Task: estimate the r²SCAN result for cubic Pd6Ga2B (space group Fm-3m).
Answer: n(Pd 4d) per atom summed over filled states 9.2, mean energy of the filled palladium 4d states measured from the Fermi level -3.65 eV, n(Ga 4s) per atom summed over filled states 1.2, mean energy of the filled gallium 4s states measured from the Fermi level -6.89 eV, n(Ga 4p) per atom summed over filled states 1.9 and mean energy of the filled gallium 4p states measured from the Fermi level -4.14 eV

Task: estimate the r²SCAN result for orthorhombic Ag4AuZn8 (space group Pmm2).
Answer: n(Ag 4d) per atom summed over filled states 9.9, mean energy of the filled silver 4d states measured from the Fermi level -5.42 eV, n(Au 5d) per atom summed over filled states 9.8, mean energy of the filled gold 5d states measured from the Fermi level -4.91 eV, n(Zn 3d) per atom summed over filled states 10 and mean energy of the filled zinc 3d states measured from the Fermi level -7.89 eV

Task: estimate the r²SCAN result for rhombohedral Pd2PtAg2 (space group R-3m).
Answer: n(Pd 4d) per atom summed over filled states 9.3, mean energy of the filled palladium 4d states measured from the Fermi level -2.36 eV, n(Pt 5d) per atom summed over filled states 8.9, mean energy of the filled platinum 5d states measured from the Fermi level -3.01 eV, n(Ag 4d) per atom summed over filled states 9.9 and mean energy of the filled silver 4d states measured from the Fermi level -4.66 eV

Q: What does r²SCAN give for TaMnSi (space group Amm2)?
A: The n(Ta 5d) per atom summed over filled states is 4.2, the mean energy of the filled tantalum 5d states measured from the Fermi level is -2.70 eV, the n(Mn 3d) per atom summed over filled states is 5.8, the mean energy of the filled manganese 3d states measured from the Fermi level is -2.30 eV, the n(Si 3p) per atom summed over filled states is 3.1 and the mean energy of the filled silicon 3p states measured from the Fermi level is -3.98 eV.